{"compound": "C18H10BF2N3", "space_group": "P-1, no. 2", "method": "r²SCAN+rVV10", "electrons per atom (filled shells, N 2p)": 3.4, "band centre from the valence band top (filled shells, N 2p) [eV]": -5.12, "electrons per atom (filled shells, F 2p)": 5.5, "band centre from the valence band top (filled shells, F 2p) [eV]": -5.35}
{"compound": "NiAuSn2", "space_group": "Pmmn", "method": "r²SCAN", "electrons per atom (filled shells, Sn 5p)": 2.7, "band centre from the Fermi level (filled shells, Sn 5p) [eV]": -3.55}
{"compound": "CuZn2Ga", "space_group": "Pmmn", "method": "r²SCAN", "electrons per atom (filled shells, Ga 4p)": 3.1, "band centre from the Fermi level (filled shells, Ga 4p) [eV]": -4.15}
{"compound": "phase Pi Al3Si2O7(OH)3", "method": "r²SCAN", "electrons per atom (filled shells, O 2p)": 5.2, "band centre from the valence band top (filled shells, O 2p) [eV]": -2.82}
{"compound": "In4Sn", "space_group": "C2/m, no. 12", "method": "r²SCAN", "electrons per atom (filled shells, In 5s)": 1.3, "band centre from the Fermi level (filled shells, In 5s) [eV]": -4.52, "electrons per atom (filled shells, In 5p)": 1.7, "band centre from the Fermi level (filled shells, In 5p) [eV]": -3.69, "electrons per atom (filled shells, Sn 5s)": 1.6, "band centre from the Fermi level (filled shells, Sn 5s) [eV]": -6.53}
{"compound": "CaFe5O7", "space_group": "Cmcm, no. 63", "method": "r²SCAN+U", "electrons per atom (filled shells, Fe 3d)": 6.0, "band centre from the valence band top (filled shells, Fe 3d) [eV]": -4.81, "electrons per atom (filled shells, O 2p)": 5.2, "band centre from the valence band top (filled shells, O 2p) [eV]": -4.05}
{"compound": "PbNbS2", "space_group": "P6_3/mmc, no. 194", "method": "r²SCAN", "electrons per atom (filled shells, Pb 6s)": 1.8, "band centre from the Fermi level (filled shells, Pb 6s) [eV]": -8.19, "electrons per atom (filled shells, Pb 6p)": 2.0, "electrons per atom (filled shells, Nb 4d)": 4.1, "electrons per atom (filled shells, S 3p)": 4.5, "band centre from the Fermi level (filled shells, S 3p) [eV]": -3.69}
{"compound": "AcGaOS2", "space_group": "Pbcm, no. 57", "method": "r²SCAN", "electrons per atom (filled shells, Ac 5f)": 0.5, "band centre from the valence band top (filled shells, Ac 5f) [eV]": -3.21, "electrons per atom (filled shells, O 2p)": 4.8, "band centre from the valence band top (filled shells, O 2p) [eV]": -3.94, "electrons per atom (filled shells, S 3p)": 4.6, "band centre from the valence band top (filled shells, S 3p) [eV]": -2.01}
{"compound": "Sc3Co2", "space_group": "P-3m1, no. 164", "method": "r²SCAN", "electrons per atom (filled shells, Sc 3d)": 1.9, "band centre from the Fermi level (filled shells, Sc 3d) [eV]": -1.39, "electrons per atom (filled shells, Co 3d)": 8.0, "band centre from the Fermi level (filled shells, Co 3d) [eV]": -1.45}
{"compound": "Cs2Tl3Bi", "space_group": "C2/c, no. 15", "method": "r²SCAN", "electrons per atom (filled shells, Cs 5p)": 5.9, "band centre from the Fermi level (filled shells, Cs 5p) [eV]": -10.02, "electrons per atom (filled shells, Tl 6s)": 1.6, "band centre from the Fermi level (filled shells, Tl 6s) [eV]": -5.80, "electrons per atom (filled shells, Tl 6p)": 1.7, "electrons per atom (filled shells, Bi 6s)": 1.7}
{"compound": "Co8Zn", "space_group": "I4/mmm, no. 139", "method": "r²SCAN", "electrons per atom (filled shells, Co 3d)": 7.8, "band centre from the Fermi level (filled shells, Co 3d) [eV]": -2.84, "electrons per atom (filled shells, Zn 3d)": 9.9, "band centre from the Fermi level (filled shells, Zn 3d) [eV]": -7.66}
{"compound": "K2ZnSnSe4", "space_group": "I-42m, no. 121", "method": "r²SCAN+rVV10", "electrons per atom (filled shells, Sn 5p)": 2.1, "electrons per atom (filled shells, Se 4p)": 4.9, "band centre from the valence band top (filled shells, Se 4p) [eV]": -1.65}
{"compound": "La4CuO7", "space_group": "C2/m, no. 12", "method": "r²SCAN", "electrons per atom (filled shells, O 2p)": 4.8, "band centre from the valence band top (filled shells, O 2p) [eV]": -2.45}
{"compound": "Hf2Pd2GaSb", "space_group": "I-42d, no. 122", "method": "r²SCAN", "electrons per atom (filled shells, Hf 5d)": 2.9, "band centre from the valence band top (filled shells, Hf 5d) [eV]": -2.42, "electrons per atom (filled shells, Pd 4d)": 9.1, "band centre from the valence band top (filled shells, Pd 4d) [eV]": -4.23, "electrons per atom (filled shells, Ga 4s)": 1.2, "band centre from the valence band top (filled shells, Ga 4s) [eV]": -6.36}
{"compound": "K2CrH5", "space_group": "P4/mmm, no. 123", "method": "r²SCAN", "electrons per atom (filled shells, K 3p)": 6.0, "band centre from the valence band top (filled shells, K 3p) [eV]": -12.55, "electrons per atom (filled shells, Cr 3d)": 4.8, "band centre from the valence band top (filled shells, Cr 3d) [eV]": -0.69, "electrons per atom (filled shells, H 1s)": 1.4, "band centre from the valence band top (filled shells, H 1s) [eV]": -1.50}
{"compound": "BiAlGeO5", "space_group": "Pbam, no. 55", "method": "r²SCAN", "electrons per atom (filled shells, Bi 6s)": 1.8, "band centre from the valence band top (filled shells, Bi 6s) [eV]": -8.23, "electrons per atom (filled shells, Bi 6p)": 1.2, "band centre from the valence band top (filled shells, Bi 6p) [eV]": -4.47, "electrons per atom (filled shells, Al 3p)": 0.7, "band centre from the valence band top (filled shells, Al 3p) [eV]": -4.86}
{"compound": "Cu4Au5Ga", "space_group": "P4/mmm", "method": "r²SCAN", "electrons per atom (filled shells, Cu 3d)": 9.8, "band centre from the Fermi level (filled shells, Cu 3d) [eV]": -2.53, "electrons per atom (filled shells, Au 5d)": 9.7, "band centre from the Fermi level (filled shells, Au 5d) [eV]": -4.90, "electrons per atom (filled shells, Ga 4s)": 1.3, "band centre from the Fermi level (filled shells, Ga 4s) [eV]": -6.65}
{"compound": "NaTl2GaF6", "space_group": "Fm-3m", "method": "r²SCAN", "electrons per atom (filled shells, Tl 6s)": 1.8, "band centre from the valence band top (filled shells, Tl 6s) [eV]": -1.63, "electrons per atom (filled shells, Tl 6p)": 0.4, "band centre from the valence band top (filled shells, Tl 6p) [eV]": -2.93, "electrons per atom (filled shells, Ga 4s)": 0.4, "band centre from the valence band top (filled shells, Ga 4s) [eV]": -5.91}
{"compound": "ScGe2", "space_group": "I4_1/amd, no. 141", "method": "r²SCAN", "electrons per atom (filled shells, Sc 3d)": 2.0, "band centre from the Fermi level (filled shells, Sc 3d) [eV]": -1.93, "electrons per atom (filled shells, Ge 4s)": 1.4, "band centre from the Fermi level (filled shells, Ge 4s) [eV]": -8.31, "electrons per atom (filled shells, Ge 4p)": 2.8, "band centre from the Fermi level (filled shells, Ge 4p) [eV]": -3.03}
{"compound": "YV6Sn2Ge4", "space_group": "P6/mmm, no. 191", "method": "r²SCAN", "electrons per atom (filled shells, Y 4d)": 2.4, "band centre from the Fermi level (filled shells, Y 4d) [eV]": -2.71, "electrons per atom (filled shells, V 3d)": 4.0, "band centre from the Fermi level (filled shells, V 3d) [eV]": -1.66, "electrons per atom (filled shells, Sn 5s)": 1.4, "band centre from the Fermi level (filled shells, Sn 5s) [eV]": -7.73}
{"compound": "K3NaTe2", "space_group": "Ibam", "method": "r²SCAN+rVV10", "electrons per atom (filled shells, K 3p)": 6.0, "band centre from the valence band top (filled shells, K 3p) [eV]": -13.67, "electrons per atom (filled shells, Te 5s)": 1.8, "band centre from the valence band top (filled shells, Te 5s) [eV]": -8.96, "electrons per atom (filled shells, Te 5p)": 5.3, "band centre from the valence band top (filled shells, Te 5p) [eV]": -0.51}
{"compound": "Na2Ni(PO4)F", "space_group": "P2_1/c, no. 14", "method": "r²SCAN+U", "electrons per atom (filled shells, F 2p)": 5.8, "band centre from the valence band top (filled shells, F 2p) [eV]": -3.55}
{"compound": "SrPb2PtO6", "space_group": "P2_1/c, no. 14", "method": "r²SCAN", "electrons per atom (filled shells, O 2p)": 4.9, "band centre from the Fermi level (filled shells, O 2p) [eV]": -3.55}
{"compound": "Rb4Cd3F10", "space_group": "I4/mmm, no. 139", "method": "r²SCAN", "electrons per atom (filled shells, Rb 4p)": 6.0, "band centre from the valence band top (filled shells, Rb 4p) [eV]": -8.16, "electrons per atom (filled shells, Cd 4d)": 9.9, "band centre from the valence band top (filled shells, Cd 4d) [eV]": -5.19, "electrons per atom (filled shells, F 2p)": 5.8, "band centre from the valence band top (filled shells, F 2p) [eV]": -1.90}
{"compound": "RbNa2LiCl4", "space_group": "Cmcm", "method": "r²SCAN+rVV10", "electrons per atom (filled shells, Rb 4p)": 6.0, "band centre from the valence band top (filled shells, Rb 4p) [eV]": -8.42, "electrons per atom (filled shells, Cl 3p)": 5.8, "band centre from the valence band top (filled shells, Cl 3p) [eV]": -0.89}
{"compound": "Bi3O2S3", "space_group": "I4/mmm, no. 139", "method": "r²SCAN+rVV10", "electrons per atom (filled shells, S 3p)": 4.6, "band centre from the valence band top (filled shells, S 3p) [eV]": -2.88}
{"compound": "RbLu(SeO4)2", "space_group": "P-3, no. 147", "method": "r²SCAN", "electrons per atom (filled shells, Rb 4p)": 6.0, "band centre from the valence band top (filled shells, Rb 4p) [eV]": -7.78, "electrons per atom (filled shells, Lu 5d)": 1.2, "band centre from the valence band top (filled shells, Lu 5d) [eV]": -3.20, "electrons per atom (filled shells, Lu 4f)": 14, "band centre from the valence band top (filled shells, Lu 4f) [eV]": -1.46}
{"compound": "LaCu2As2O4Se2", "space_group": "C2/m, no. 12", "method": "r²SCAN", "electrons per atom (filled shells, La 5d)": 1.1, "band centre from the Fermi level (filled shells, La 5d) [eV]": -4.37, "electrons per atom (filled shells, La 4f)": 0.2, "band centre from the Fermi level (filled shells, La 4f) [eV]": -3.19, "electrons per atom (filled shells, Cu 3d)": 9.7, "band centre from the Fermi level (filled shells, Cu 3d) [eV]": -2.27}
{"compound": "In5S5Br", "space_group": "Pmn2_1, no. 31", "method": "r²SCAN", "electrons per atom (filled shells, In 5s)": 1.2, "band centre from the valence band top (filled shells, In 5s) [eV]": -4.80, "electrons per atom (filled shells, In 5p)": 1.4, "electrons per atom (filled shells, S 3p)": 4.6, "band centre from the valence band top (filled shells, S 3p) [eV]": -2.90, "electrons per atom (filled shells, Br 4p)": 5.3}
{"compound": "ZrPd5Ga2", "space_group": "I4/mmm, no. 139", "method": "r²SCAN", "electrons per atom (filled shells, Zr 4d)": 2.7, "band centre from the Fermi level (filled shells, Zr 4d) [eV]": -3.39, "electrons per atom (filled shells, Pd 4d)": 9.3, "band centre from the Fermi level (filled shells, Pd 4d) [eV]": -3.76, "electrons per atom (filled shells, Ga 4s)": 1.0, "band centre from the Fermi level (filled shells, Ga 4s) [eV]": -7.70}
{"compound": "Pr4N2Te3", "space_group": "Pnma, no. 62", "method": "r²SCAN+rVV10", "electrons per atom (filled shells, Te 5p)": 4.6, "band centre from the valence band top (filled shells, Te 5p) [eV]": -2.39}
{"compound": "Zn2AsAt", "space_group": "I-42d, no. 122", "method": "r²SCAN+rVV10", "electrons per atom (filled shells, Zn 3d)": 10, "band centre from the valence band top (filled shells, Zn 3d) [eV]": -6.71, "electrons per atom (filled shells, As 4s)": 1.8, "band centre from the valence band top (filled shells, As 4s) [eV]": -10.48, "electrons per atom (filled shells, As 4p)": 4.6, "band centre from the valence band top (filled shells, As 4p) [eV]": -2.04}